DFT results

[r2SCAN+rVV10] Gd(NO3)3 (space group P21/c): elastic constant (C46) = -1.0 GPa
[DFT-r2SCAN] tetragonal Cu4TeSeS2 (space group I-4): elastic constant (C16) = 0.8 GPa
[DFT-r2SCAN] hexagonal Sc3Ti4 (space group P63/m): elastic constant (C11) = 119 GPa, elastic constant (C12) = 58.5 GPa, elastic constant (C13) = 47.5 GPa, elastic constant (C33) = 129 GPa, elastic constant (C44) = 39.9 GPa
[DFT-r2SCAN] tavorite-type LiTiO(PO4): elastic constant (C11) = 122 GPa, elastic constant (C12) = 56.7 GPa, elastic constant (C13) = 82.6 GPa, elastic constant (C22) = 159 GPa, elastic constant (C23) = 57.7 GPa, elastic constant (C33) = 181 GPa
[DFT-r2SCAN] orthorhombic CuSnIrS4 (space group Imma): elastic constant (C11) = 157 GPa, elastic constant (C12) = 51.5 GPa, elastic constant (C13) = 65.7 GPa, elastic constant (C22) = 184 GPa, elastic constant (C23) = 69.1 GPa, elastic constant (C33) = 150 GPa
[DFT-r2SCAN] triclinic BaC2O4 (space group P-1): elastic constant (C45) = 2.3 GPa, elastic constant (C46) = -3.7 GPa, elastic constant (C56) = -1.5 GPa
[DFT-r2SCAN] monoclinic Zn3V2O8 (space group C2/c): elastic constant (C44) = 41.1 GPa, elastic constant (C55) = 24.5 GPa, elastic constant (C66) = 40.3 GPa, elastic constant (C15) = 3.5 GPa, elastic constant (C25) = 22.4 GPa, elastic constant (C35) = 4.8 GPa
[DFT-r2SCAN] monoclinic Ti2V4Al3 (space group C2/m): elastic constant (C46) = 35.6 GPa
[r2SCAN+U] monoclinic Mg2MnTa2O8 (space group C2/c): elastic constant (C44) = 80.6 GPa, elastic constant (C55) = 58.7 GPa, elastic constant (C66) = 53.3 GPa, elastic constant (C15) = 13.7 GPa, elastic constant (C25) = 2.9 GPa, elastic constant (C35) = 23.3 GPa
[DFT-r2SCAN] rhombohedral Ba2PtCu6Ga (space group R-3m): elastic constant (C11) = 116 GPa, elastic constant (C12) = 63.0 GPa, elastic constant (C13) = 52.3 GPa, elastic constant (C33) = 106 GPa, elastic constant (C44) = 25.5 GPa, elastic constant (C14) = -18.4 GPa
[DFT-r2SCAN] orthorhombic Ca3Pt4Zn4 (space group Immm): elastic constant (C44) = 28.5 GPa, elastic constant (C55) = 28.5 GPa, elastic constant (C66) = 47.7 GPa
[DFT-r2SCAN] orthorhombic Ba3(BO3)2 (space group Pnnm): elastic constant (C11) = 96.5 GPa, elastic constant (C12) = 51.2 GPa, elastic constant (C13) = 66.5 GPa, elastic constant (C22) = 110 GPa, elastic constant (C23) = 39.8 GPa, elastic constant (C33) = 104 GPa
[r2SCAN+rVV10] monoclinic La4SbTe2S (space group P2/m): elastic constant (C44) = 53.6 GPa, elastic constant (C55) = 52.6 GPa, elastic constant (C66) = 36.3 GPa, elastic constant (C15) = -23.9 GPa, elastic constant (C25) = 24.2 GPa, elastic constant (C35) = -0.2 GPa
[DFT-r2SCAN] CaCuGa2 (space group Cmcm): elastic constant (C44) = 27.9 GPa, elastic constant (C55) = 66.6 GPa, elastic constant (C66) = 27.3 GPa
[r2SCAN+U] triclinic Ca2FeRhO6 (space group P-1): elastic constant (C44) = 66.2 GPa, elastic constant (C55) = 76.5 GPa, elastic constant (C66) = 73.6 GPa, elastic constant (C14) = 2.0 GPa, elastic constant (C15) = 13.2 GPa, elastic constant (C16) = -14.5 GPa
[r2SCAN+rVV10] C14H8N2O6U (space group P-1): elastic constant (C24) = 21.5 GPa, elastic constant (C25) = -19.7 GPa, elastic constant (C26) = -10.3 GPa, elastic constant (C34) = 50.4 GPa, elastic constant (C35) = -41.2 GPa, elastic constant (C36) = -28.1 GPa